| compound | space group | theory | result |
|---|---|---|---|
| CuAg3V4O12 | Immm | PET-MAD-S 1.6 (machine-learned potential) | unit-cell volume (40 atoms) 402.6 Å³ |
| Zr₂GeO₆ | C2 | r2SCAN | unit cell volume 395.6 Å³; number of atoms in the cell 36 |
| ZrW₂O₇ | P6₃mc | r2SCAN+rVV10 | volume of the conventional unit cell (Z = 2) 281.4 Å³ |
| CaBeF₄ | Fmm2 | PBE | unit cell volume (Z = 12) 892.1 Å³; volume per atom 12.39 Å³ |
| BaSr₂MoSe₆ | Pca2₁ | r2SCAN | volume of the unit cell 2343 Å³; number of atoms in the cell 80 |
| Li₆LuSb₃ | R3̄m | r2SCAN | unit cell volume (hexagonal axes) 580.5 Å³; number of formula units Z 3 |
| CsKCd2As2 | P3m1 | rSCAN | conventional cell volume 214.1 Å³; number of atoms in the cell 6 |
| InAl₃Ga₂N₆ | P1 | PET-MAD-S 1.6+D3(BJ) (machine-learned potential) | cell volume V (Z = 1) 136.8 Å³ |